Calculated properties

When Ba2O2Te (C2/m, No. 12) is calculated with PBEsol, the conventional cell volume is 250.9 Å³ and the number of atoms in the cell is 10.
When chromium gallium carbide MAX phase (P63/mmc, No. 194) is calculated with TM, the unit-cell volume (8 atoms) is 86.30 Å³.
We ran r2SCAN on gamma-boron and found that its unit cell volume is 195.4 Å³ and its number of atoms in the cell is 28.
We ran vdW-DF on AgLiSO4 (I-4, No. 82) and found that its cell volume is 213.0 Å³ and its number of formula units Z is 2.
When holmium silver telluride (HoAgTe2) (P-421m, No. 113) is calculated with r2SCAN, the unit cell volume (8 atoms) is 235.6 Å³ and the volume per atom is 29.45 Å³.
When the Ti-Co-Ni-Al compound TiCoNiAl (P4222, No. 93) is calculated with MACE-MPA-0 (machine-learned potential), the unit-cell volume is 202.5 Å³ and the number of atoms in the cell is 16.
We ran PET-OMat-S (machine-learned potential) on barium titanium phosphide (BaTiP2) (P4/nmm, No. 129) and found that its volume of the unit cell (Z = 2) is 206.6 Å³.
We ran MACE-MPA-0 (machine-learned potential) on strontium lead oxide (Sr6PbO8) (Fm-3m, No. 225) and found that its unit-cell volume (60 atoms) is 1089 Å³.